Simulation summary

crystal, symmetry, case, method, result
monoclinic Ba5Pd2, C2/c, -, DFT (r2SCAN), barium 5p occupation number per atom 6.0; EF-referenced center of mass of the occupied Ba 5p partial DOS -14.45 eV; palladium 4d occupation number per atom 9.7; EF-referenced center of mass of the occupied Pd 4d partial DOS -2.77 eV
MgIn2O4, Cmce, on the lattice of MgLa2O4, hybrid DFT (HSE06), theoretical energy gap 1.58 eV
monoclinic GdO2, C2/m, -, DFT (r2SCAN), bulk modulus 150 GPa
monoclinic Cu2ZrSeS2, C2/m, -, r2SCAN + SOC, spin-orbit-induced spin splitting in the valence band 0.00 meV; spin-splitting parameter α of the valence band 0.00 eV Å; conduction-band spin splitting 0.00 meV; k-linear conduction-band spin-splitting coefficient 0.00 eV Å
tetragonal KLaHf2O6, P4/mmm, -, MACE-MPA-0 (machine-learned potential), C44 76.81 GPa; isotropic Poisson ratio (VRH) 0.279; longitudinal wave speed cL in a polycrystal 6.248 km s⁻¹; vt (polycrystal) 3.460 km s⁻¹; θD from the mean sound velocity 476.0 K
orthorhombic NaCuUTe3, Cmcm, -, r2SCAN+rVV10, net magnetization 0.00 μB per atom
tetragonal Ti4Fe3Pd, P4/mmm, -, DFT (r2SCAN), EFG tensor eigenvalue Vzz for Ti -0.54 ×10²¹ V/m²; ηQ(Ti) 0.70; unsigned quadrupole coupling constant (QCC) of Ti 3.25 MHz; highest zero-field quadrupole resonance frequency of the Ti nuclei 0.659 MHz; EFG tensor eigenvalue Vzz for Pd 0.45 ×10²¹ V/m²; ηQ(Pd) 0.00
orthorhombic NiAu2CuSn2, Immm, "(010) facet, 8.3 Å thick", DFT (PBEsol), γ_surf 0.97 J/m²
orthorhombic La5Ir2Sb, Fmmm, "Pb_Sb defect, substituted fraction x = 1/4", hybrid DFT (HSE06), average DOS within approximately ±0.4 eV of the Fermi level 0.739 states/eV per atom
tetragonal Ir4PdAl5, P4/mmm, -, DFT (r2SCAN), elastic stiffness constant C11 425 GPa; elastic stiffness constant C12 120 GPa; elastic stiffness constant C13 173 GPa; elastic stiffness constant C33 296 GPa; elastic stiffness constant C44 127 GPa; elastic stiffness constant C66 125 GPa
CdI2-type stannic selenide, -, Pr_Sn defect, r2SCAN+rVV10 with HSE06 band edges, number of unpaired electrons outside 4f shells in charge state +1 0.00; number of unpaired electrons outside 4f shells in charge state 0 1; number of unpaired electrons outside 4f shells in charge state -1 0.00
tetragonal Sr2Zn, I4/mcm, -, DFT (PBEsol), average DOS within approximately ±0.2 eV of the Fermi level 1.047 states/eV per atom; GH 8.63 GPa; Hill-averaged Young's modulus 22.67 GPa; C11 33.52 GPa; C12 15.42 GPa; C13 12.34 GPa